DFT results

Compound & Symmetry & Functional & Result \\
\hline
CsMgF3 & Pm-3m & r²SCAN & cell volume (Z = 1) 73.75 Å³ \\
CuTiF6 & Fm-3m & MS1 & unit-cell volume 468.0 Å³; number of atoms in the cell 32 \\
TiAu4 & I4/m & EAM (force field) & unit cell volume (10 atoms) 174.2 Å³ \\
CaMgAuAl & Cmc2$_{1}$ & PET-OMat-S (machine-learned potential) & volume of the conventional unit cell (16 atoms) 355.1 Å³; volume per atom 22.20 Å³ \\
Lu3Cu3SeS5 & P31m & SevenNet-0 (machine-learned potential) & volume of the unit cell 241.4 Å³; number of atoms in the cell 12; volume per atom 20.12 Å³ \\
NiNb & Pm$\bar{3}$m & DFT-LDA & volume of the conventional unit cell 27.49 Å³; number of atoms in the cell 2; volume per atom 13.75 Å³ \\
Sc$_{2}$NO & R$\bar{3}$m & GGA-PBEsol & volume of the unit cell (hexagonal axes) 131.2 Å³; number of atoms in the cell 12 \\
CuPt-ordered In$_{0.5}$Ga$_{0.5}$Sb & R3m & PET-OMat-S (machine-learned potential) & volume of the unit cell (hexagonal axes, 12 atoms) 399.9 Å³ \\
cubic Pb$_{2}$ScNbO$_{6}$ & Fm$\bar{3}$m & r2SCANh & unit cell volume 533.6 Å³; number of formula units Z 4; volume per atom 13.34 Å³ \\
SiC & P$\bar{6}$m2 & GFN1-xTB (tight binding) & volume of the unit cell 19.55 Å³; number of formula units Z 1; volume per atom 9.776 Å³ \\
Sn2Si2Ge3C & Cm & PET-MAD-S 1.6 (machine-learned potential) & volume of the conventional unit cell 343.7 Å³; number of formula units Z 2; volume per atom 21.48 Å³ \\
YB4 & P4/mbm & r²SCAN & volume of the unit cell (20 atoms) 202.8 Å³ \\
B$_{2}$Co$_{2}$Ho & #139 & r²SCAN & unit cell volume 115.0 Å³; number of atoms in the cell 10; volume per atom 11.50 Å³ \\
NbPd$_{3}$ & Fmmm & OFR2 & cell volume (16 atoms) 240.3 Å³ \\
Ga3PAs2 & P3m1 & GGA-PBE & cell volume V (6 atoms) 136.6 Å³ \\
KScO$_{2}$ & R$\bar{3}$m & SevenNet-0 (machine-learned potential) & cell volume (hexagonal axes) 168.4 Å³; number of formula units Z 3 \\